Computed values

YBiSc2(BO3)4 (P1) was studied in DFT-r2SCAN, where its atomic volume equals 11.5 A^3/atom.

Y2IrSi3 (P6_3/mmc) was studied in DFT-r2SCAN, where its Im ε_inter at ħω = 3 eV equals 14 and its Im ε_inter at ħω = 5 eV equals 8.9.